Calculated properties

At the r2SCAN meta-GGA level, monoclinic La$_3$Au$_2$O (C2/c, #15) shows a CIELAB lightness L* of 75, a CIELAB a* of 1, a colour coordinate b* of 17 and a CIELAB chroma of 17.
At the DFT-LDA level, WC-type ZrSe (P-6m2) shows a volume of 19.1 A^3/atom.
According to r2SCAN meta-GGA, Ag2Pt3O8 (C2/m) has a ρ × λ (worst axis) of 255 ×10⁻¹⁶ Ω m² and a current spin polarisation P of -95 %.
According to DFT (PBEsol), BaZnCuSi (R3m) has a lowest q = 0 optical phonon frequency ν$_{opt}$ (minus sign if imaginary) of 83.79 cm-1, a basal-plane ρ$_e$-ph at 300 K of 40.51 uOhm cm, a ρ$_{ph}$(300 K) along c of 119.9 uOhm cm, an electron-phonon coupling parameter of 0.934 and a mean free path l$_e$ of conduction electrons at 300 K of 3.664 nm.
At the PET-OMAD-S (machine-learned potential) level, the hexagonal Ag$_3$CuIn$_3$(10$\bar{1}$0) surface (P6$_3$/mmc, #194) (14.4 Å film) shows an E$_{surf}$ of 0.69 J/m².
At the r2SCAN meta-GGA level, the hexagonal LiTaO$_2$(10$\bar{1}$2) surface (P6$_3$/mmc, #194) (O-terminated, with Ta beneath) shows a workfunction of 4.22 eV.
According to r2SCAN meta-GGA, tetragonal WV$_4$ (I4/m, #87) (-1% biaxial strain in the (001) plane) has a strain along the (001) plane normal of 0.956 %.
According to r2SCAN+rVV10, cubic bismuth trioxide (Fd$\bar{3}$m, #227) has a crystallographic density D$_x$ of 8.85 g/cc and a cohesive energy of 4.03 eV/atom. In the lab, Bi2O3 (P21/c) shows a cohesive energy of 1735.6 kJ/mol (298 K, enthalpy of atomisation at 298.15 K). In the lab, Bi2O3 (phase not stated) shows a density of 9.044 g/cm³ (from fused basic nitrate).
According to DFT (PBEsol), monoclinic Hf$_3$ZrIr$_4$Sn$_4$ (Pm, #6) has a ΔH$_f$ of -0.58 eV/atom.
According to HSE06 hybrid DFT, the magnesium-carbon pair (MgB–CN) in h-boron nitride (remark: C_N–Mg_B(-2) has rearranged away from the named sites; shallow levels aren't counted) has a lowest stable charge state q$_{min}$ of -2 e.
At the r2SCAN+rVV10 level, K2PuCl5 (Pnma) shows an effective mass of electrons of 7.80 mₑ.
According to HSE06 hybrid DFT, As in place of Si at the interface of SiO2 on Si(111), graded model (1.95×10¹⁴ per cm²) (remark: a nearly equal site gives another shift; energies inside the oxide are probably several eV too high; an idealized interface; this method failed its lab check) has a ΔE vs. main interface site (Si site, Si interior) of 0.01 eV, an energy change on moving the impurity from the main interface site to a substitutional site in the third atomic layer of Si of 0.02 eV, an energy for Si-site substitution in the second atomic layer of Si with respect to the main interfacial site of 0.00 eV and an energy at the Si site in bulk SiO$_2$ relative to the main interface site of 6.08 eV.